Calculated properties

## C6H6CaCl2N2O (Pc, monoclinic), p-type carriers
r²SCAN with spin–orbit coupling results
remark: The holes are so heavy that they may hop rather than move in bands, which the calculation assumes
thermopower at 300 K for a doping level of 1e+18 cm⁻³: 740 μV/K
thermopower at 300 K for a doping level of 1e+19 cm⁻³: 541 μV/K
thermopower at 300 K for a doping level of 1e+20 cm⁻³: 343 μV/K
thermopower at 300 K for a doping level of 1e+21 cm⁻³: 148 μV/K

## Rb2PbCr2O8 (R-3m, rhombohedral), electron transport
HSE06 with spin–orbit coupling results
thermopower at 300 K for a doping level of 1e+18 cm⁻³: -602 μV/K
thermopower at 300 K for a doping level of 1e+19 cm⁻³: -404 μV/K
thermopower at 300 K for a doping level of 1e+20 cm⁻³: -208 μV/K
thermopower at 300 K for a doping level of 1e+21 cm⁻³: -43 μV/K

## CaC2O2N2 (R3c), holes
r²SCAN with spin–orbit coupling results
thermopower at 300 K for a doping level of 1e+18 cm⁻³: 768 μV/K
thermopower at 300 K for a doping level of 1e+19 cm⁻³: 569 μV/K
thermopower at 300 K for a doping level of 1e+20 cm⁻³: 371 μV/K
thermopower at 300 K for a doping level of 1e+21 cm⁻³: 172 μV/K

## FeAl3 (P42/mnm, tetragonal), p-type carriers
r²SCAN with spin–orbit coupling results
remark: The undoped crystal's own electrons and holes change the coefficient by 10 μV/K or more up to 10¹⁸ per cm³ at 300 K, up to 10¹⁹ at 600 K and up to 10²⁰ at 900 K, and the second set's often at heavier doping and lower temperature too. Those values hang on the gap, and on giving electrons and holes the same relaxation time. HSE06 gives these bands a gap of 0.65 eV
thermopower at 300 K for a doping level of 1e+18 cm⁻³: 469 μV/K
thermopower at 300 K for a doping level of 1e+19 cm⁻³: 304 μV/K
thermopower at 300 K for a doping level of 1e+20 cm⁻³: 126 μV/K
thermopower at 300 K for a doping level of 1e+21 cm⁻³: 32 μV/K

## La2O3 (R-3c, rhombohedral), electron transport
HSE06 with spin–orbit coupling results
thermopower at 300 K for a doping level of 1e+18 cm⁻³: -420 μV/K
thermopower at 300 K for a doping level of 1e+19 cm⁻³: -228 μV/K
thermopower at 300 K for a doping level of 1e+20 cm⁻³: -79 μV/K
thermopower at 300 K for a doping level of 1e+21 cm⁻³: -49 μV/K

## SbAsSe3 (P21/m, monoclinic), p-type carriers
HSE06 with spin–orbit coupling results
thermopower at 300 K for a doping level of 1e+18 cm⁻³: 587 μV/K
thermopower at 300 K for a doping level of 1e+19 cm⁻³: 389 μV/K
thermopower at 300 K for a doping level of 1e+20 cm⁻³: 199 μV/K
thermopower at 300 K for a doping level of 1e+21 cm⁻³: 51 μV/K

## AgZnInSe3 (Cm), electrons
r²SCAN with spin–orbit coupling results
remark: The undoped crystal's own electrons and holes change the coefficient by 10 μV/K or more up to 10¹⁸ per cm³ at 600 K and up to 10¹⁸ at 900 K, and the second set's often at heavier doping and lower temperature too. Those values hang on the gap, and on giving electrons and holes the same relaxation time. r2SCAN usually makes a gap too narrow. HSE06 gives these bands a gap of 0.93 eV
thermopower at 300 K for a doping level of 1e+18 cm⁻³: -189 μV/K
thermopower at 300 K for a doping level of 1e+19 cm⁻³: -63 μV/K

## YOF (Pnma, orthorhombic), p-type carriers
HSE06 with spin–orbit coupling results
thermopower at 300 K for a doping level of 1e+18 cm⁻³: 696 μV/K
thermopower at 300 K for a doping level of 1e+19 cm⁻³: 499 μV/K
thermopower at 300 K for a doping level of 1e+20 cm⁻³: 310 μV/K
thermopower at 300 K for a doping level of 1e+21 cm⁻³: 173 μV/K

## Ba3B6O11F2 (P21), holes
r²SCAN with spin–orbit coupling results
remark: The holes are so heavy that they may hop rather than move in bands, which the calculation assumes
thermopower at 300 K for a doping level of 1e+18 cm⁻³: 742 μV/K
thermopower at 300 K for a doping level of 1e+19 cm⁻³: 543 μV/K
thermopower at 300 K for a doping level of 1e+20 cm⁻³: 344 μV/K
thermopower at 300 K for a doping level of 1e+21 cm⁻³: 140 μV/K

## Ba2Zr3O8 (C2/m, monoclinic), electron transport
HSE06 with spin–orbit coupling results
thermopower at 300 K for a doping level of 1e+18 cm⁻³: -576 μV/K
thermopower at 300 K for a doping level of 1e+19 cm⁻³: -378 μV/K
thermopower at 300 K for a doping level of 1e+20 cm⁻³: -186 μV/K
thermopower at 300 K for a doping level of 1e+21 cm⁻³: -71 μV/K

## LaCuSnSe3 (P21/m, monoclinic), p-type carriers
r²SCAN with spin–orbit coupling results
remark: The undoped crystal's own electrons and holes change the coefficient by 10 μV/K or more up to 10¹⁸ per cm³ at 900 K, and the second set's often at heavier doping and lower temperature too. Those values hang on the gap, and on giving electrons and holes the same relaxation time. r2SCAN usually makes a gap too narrow
thermopower at 300 K for a doping level of 1e+18 cm⁻³: 524 μV/K
thermopower at 300 K for a doping level of 1e+19 cm⁻³: 328 μV/K
thermopower at 300 K for a doping level of 1e+20 cm⁻³: 156 μV/K
thermopower at 300 K for a doping level of 1e+21 cm⁻³: 66 μV/K

## K3Rh(C2O4)2Cl2·4H2O (C2/m, monoclinic), p-type carriers
HSE06 with spin–orbit coupling results
remark: The holes are so heavy that they may hop rather than move in bands, which the calculation assumes
thermopower at 300 K for a doping level of 1e+18 cm⁻³: 719 μV/K
thermopower at 300 K for a doping level of 1e+19 cm⁻³: 520 μV/K
thermopower at 300 K for a doping level of 1e+20 cm⁻³: 322 μV/K
thermopower at 300 K for a doping level of 1e+21 cm⁻³: 120 μV/K